Computed values

r2SCAN run on Sr2RuRhGe2 [P-4m2] finished: colour CIELAB (L*) = 70, colour CIELAB (a*) = 3, colour CIELAB (b*) = 5, colour CIELAB (C*) = 6
HSE06 run on Ba3CaSn2O6 [P-3m1] finished: calculated least direct gap = 2.87 eV, calculated band gap with spin-orbit coupling = 2.57 eV
r2SCAN run on Sc2PdIn [P4/mmm] finished: mean interband ε2 from 800 to 2500 nm = 17
r2SCAN+rVV10 run on SiO2(10-10) (P3_221) on a Ca2Al2O5(010) (Ima2) substrate finished: shortest distance across = 1.61 Å
r2SCAN run on Ag3(AsF6)F6 [P-1] finished: nearest neighbours (As–F) = 1.72 Å, nearest neighbours (Ag–F) = 1.92 Å
r2SCAN run on NiPtCuAl [F-43m] finished: site moments (Ni) = 0.20 μB, site moments (Pt) = 0.04 μB
r2SCAN run on HfMn4In [F-43m] finished: field gradient Vzz (Hf) = -6.30 ×10²¹ V/m², field gradient's asymmetry (Hf) = 0.00, quadrupole coupling size (Hf) = 513 MHz, highest NQR line (Hf) = 110 MHz, field gradient Vzz (Mn) = -4.57 ×10²¹ V/m², field gradient's asymmetry (Mn) = 0.61
r2SCAN+rVV10 run on Co2MnSi(111) (Fm-3m) on a CdF2(111) (Fm-3m) substrate finished: shortest distance across = 1.99 Å, interface dipole = -0.65 eV
HSE06 run on MgHfN2 [I4_1/amd] finished: calculated least direct gap = 1.76 eV
r2SCAN run on SrNi3Si2 [P6_3/mmc] finished: field gradient Vzz (Sr) = -5.69 ×10²¹ V/m², field gradient's asymmetry (Sr) = 0.00, quadrupole coupling size (Sr) = 41.9 MHz, highest NQR line (Sr) = 6.99 MHz, field gradient Vzz (Si) = 1.54 ×10²¹ V/m², field gradient's asymmetry (Si) = 0.00
HSE06 run on monoclinic HfO2, pair made of a Ca atom occupying a Hf lattice site and a N atom occupying an O lattice site finished: metastable transition level above valence band (0/-1) = 2.52 eV, metastable transition level below conduction band (0/-1) = 3.17 eV, metastable transition level above valence band (-1/-2) = 2.36 eV, metastable transition level below conduction band (-1/-2) = 3.32 eV
MACE-MPA-0+D3(BJ) (machine-learned potential) run on LiAgIn2Se3S [P1] finished: volume = 26 Å³/atom
r2SCAN run on SmEr3S6 [P2_1/m] finished: nearest neighbours (Er–S) = 2.63 Å, nearest neighbours (Sm–S) = 2.85 Å
r2SCAN with HSE06 band edges run on Li5La5Si4N12 [P-4b2], Li vacancy, site 8i at 0.12 0.29 0.14 (remark: further charges may be stable) finished: transition level above valence band (0/-1) = 0.56 eV, transition level below conduction band (0/-1) = 2.97 eV
r2SCAN run on YbRu3B2 [P6/mmm] finished: electrons per atom (filled shells, B 2p) = 2.3, band centre from the Fermi level (filled shells, B 2p) = -3.87 eV
r2SCAN+rVV10 run on Rb2HgU3Se8 [P1] finished: mean Bader charge (Rb) = 0.82 e, mean Bader charge (Hg) = -0.02 e, mean Bader charge (U) = 1.99 e, mean Bader charge (Se) = -0.95 e
r2SCAN run on CdSe(0001) with a La3Se4 overlayer finished: interface energy = 0.03 J/m²
r2SCAN with HSE06 band edges run on BaTi2F10 [C2/c], Nb atom occupying a Ti lattice site (remark: further charges may be stable) finished: transition level above valence band (+1/0) = 5.16 eV
r2SCAN+rVV10 run on P-3m1 HfS2(0001) on Fm-3m SrSe(100) finished: work of separation = 0.321 J/m², shortest distance across = 3.45 Å, interface dipole = 0.440 eV
r2SCAN+rVV10 run on CaY4Sb5 [Immm] finished: nearest neighbours (Y–Sb) = 3.06 Å, nearest neighbours (Ca–Sb) = 3.10 Å
r2SCAN+rVV10 run on Sb7O6F9 [Aem2] finished: energy above hull = 57 meV/atom, cohesive energy = 4.02 eV/atom, density = 5.19 g/cm³, formation energy with spin-orbit coupling = -1.981 eV/atom
LAK run on NiCuAl2 [P4/mmm], under biaxial strain of +2% in the (001) plane finished: density of states within about 0.2 eV of the Fermi level = 0.233 states/eV per atom, mean Fermi velocity = 9.322 10⁵ m/s
r2SCAN run on Sr2Pd2Pt2P3 [I-4m2] finished: field gradient Vzz (Sr) = 1.54 ×10²¹ V/m², field gradient's asymmetry (Sr) = 0.00, quadrupole coupling size (Sr) = 11.4 MHz, highest NQR line (Sr) = 1.89 MHz
r2SCAN run on RbVO2(IO3)2 [P-1] finished: bulk over shear modulus = 1.66, longitudinal sound speed = 3.19 km/s, transverse sound speed = 1.85 km/s, mean sound speed = 2.05 km/s, Debye temperature = 240 K, minimum lattice thermal conductivity = 0.59 W/(m K)